| crystal | symmetry | theory | remark | result |
|---|---|---|---|---|
| Pb3SnSTe3 | #160 | DFT-r2SCAN | - | conventional cell volume (hexagonal axes, Z = 3) 768.5 Å³ |
| Na2GaAlO4 | #164 | DFT-PBE | - | volume of the conventional unit cell 97.13 Å³; number of atoms in the cell 8; volume per atom 12.14 Å³ |
| Na6CTe | #187 | DFT-PBE | - | unit cell volume 206.8 Å³; number of atoms in the cell 8 |
| Au3Sn | #194 | r2SCAN+rVV10 | - | unit-cell volume 151.7 Å³; number of formula units Z 2 |
| LiPS3 | #12 | DFT-PBE | - | conventional cell volume 442.5 Å³; number of atoms in the cell 20 |
| TcH2 | #186 | DFT-r2SCAN | - | conventional cell volume (Z = 2) 40.08 Å³ |
| ScAl2N3 | Amm2 | PET-OMAD-S (machine-learned potential) | - | conventional cell volume 263.5 Å³; number of formula units Z 4 |
| InB2As3 | #187 | PBE+D3(BJ) | - | unit cell volume (12 atoms) 219.6 Å³; volume per atom 18.30 Å³ |
| Ag2HgCl3I | #1 | DFT (LDA) | - | unit cell volume (7 atoms) 193.1 Å³ |
| Cd7HgSeTe7 | R3m | DFT-r2SCAN | - | unit cell volume (hexagonal axes, 48 atoms) 1654 Å³; volume per atom 34.47 Å³ |
| Ni5Au | #123 | DFT-HSE06 | doubtful | volume of the conventional unit cell 74.87 Å³; number of atoms in the cell 6; volume per atom 12.48 Å³ |
| Hf2Co11 | #2 | DFT-r2SCAN | - | cell volume 164.1 Å³; number of atoms in the cell 13 |